DFT results

With r²SCAN+D3(BJ), we obtain for the barium aluminum indium oxide Ba2AlInO5 (space group Fmm2, no. 42) a frequency of the highest optical mode at Γ in the computed cell of 822.8 cm⁻¹.
Calculations on Li3LuAs2 (space group C2/m) with PET-MAD-S 1.6+D3(BJ) (machine-learned potential) yield a frequency of the highest optical mode at Γ in the computed cell of 497.2 cm⁻¹.
Calculations on Y2CuAgSn intermetallic (space group Pm, no. 6) with SevenNet-0 (machine-learned potential) yield a frequency of the highest optical mode at Γ in the computed cell of 170.8 cm⁻¹.
With vdW-DF-cx, we obtain for stannite Ag2CdSnS4 a frequency of the highest optical mode at Γ in the computed cell of 325.6 cm⁻¹.